First-principles data

## hexagonal Re2OsC (space group P-6m2, no. 187)
r2SCAN results
cell volume V (Z = 1): 48.64 Å³
volume per atom: 12.16 Å³

## tetragonal Cs2NbCl4Br2 (space group I4/mmm, no. 139)
PET-OMat-S (machine-learned potential) results
volume of the unit cell (Z = 2): 637.0 Å³
volume per atom: 35.39 Å³